First-principles data

At the r²SCAN level, Mg4ZnS3Se2 (R3m) shows a conventional cell volume (hexagonal axes) of 702.1 Å³, a number of atoms in the cell of 30 and a volume per atom of 23.40 Å³.
According to r²SCAN, Na2Au (I4/mcm) has a volume of the unit cell of 298.7 Å³ and a number of formula units Z of 4.
According to r2SCAN+rVV10, Cs2BrF (P4/nmm) has a unit cell volume of 298.2 Å³, a number of atoms in the cell of 8 and a volume per atom of 37.28 Å³.
According to GGA-PBEsol, CaMgCu (P4/nmm) has a cell volume V of 134.7 Å³ and a number of formula units Z of 2.
At the SevenNet-0 (machine-learned potential) level, ThNF (R-3m) shows a cell volume (hexagonal axes) of 284.6 Å³ and a number of formula units Z of 6.
According to r²SCAN, Mo3Si4N9 (P-6m2) has a volume of the unit cell of 166.4 Å³ and a number of formula units Z of 1.
According to GGA-PBEsol, MoCo3 (Pm-3m) has a unit-cell volume (4 atoms) of 44.38 Å³.
According to r²SCAN, Na3TaO4 (sodium orthotantalate) (C2/m) has a unit cell volume of 188.2 Å³ and a number of formula units Z of 2.
According to GGA-PBEsol, V6BAs2 (P-62m) has a unit cell volume of 111.7 Å³ and a number of formula units Z of 1.
At the PET-OMat-S (machine-learned potential) level, Sr2Zn3NiSi4N2 (C222) shows a cell volume of 400.8 Å³ and a number of atoms in the cell of 24.
According to r²SCAN, BiTh2SbN2 (Pccm) has a volume of the unit cell (Z = 2) of 290.9 Å³.
At the r²SCAN level, CdZn2STeSe (Cm) shows a unit cell volume of 611.5 Å³ and a number of formula units Z of 4.
At the HSE level, Ra2PbO4 (I4/mmm) shows a volume of the conventional unit cell of 259.1 Å³ and a number of atoms in the cell of 14.
At the r²SCAN level, CaLiSn (I4/mmm) shows a unit-cell volume of 312.4 Å³, a number of formula units Z of 4 and a volume per atom of 26.03 Å³.
At the r²SCAN level, LiGa (P4/mmm) shows a volume of the conventional unit cell of 30.78 Å³, a number of atoms in the cell of 2 and a volume per atom of 15.39 Å³.
At the r²SCAN level, HfPt2B2 (I4/mmm) shows a unit cell volume of 125.4 Å³ and a number of formula units Z of 2.
According to r²SCAN, TaRu7 (P-6m2) has a volume of the conventional unit cell (Z = 1) of 112.4 Å³.
At the SG4 level, La2Cu2GeGa (P-6m2) shows a volume of the conventional unit cell (6 atoms) of 129.1 Å³.
According to optB88-vdW, TeSe2 (C2) has a volume of the unit cell of 171.2 Å³ and a number of formula units Z of 2.
According to r²SCAN, Sc3Ni2Al4 (P-6) has a unit cell volume of 149.0 Å³ and a number of atoms in the cell of 9.
According to r²SCAN, Zr3Ge2AsSeS2 (P-4m2) has a unit-cell volume (18 atoms) of 333.7 Å³.
At the revPBE level, vysotskite (palladium sulfide) shows a volume of the conventional unit cell of 288.5 Å³ and a number of formula units Z of 8.
According to HSE, beta-AgI (P63mc) has a cell volume (Z = 2) of 145.1 Å³.
At the r²SCAN level, LaY2In2 (P-1) shows a unit cell volume of 302.1 Å³ and a number of atoms in the cell of 10.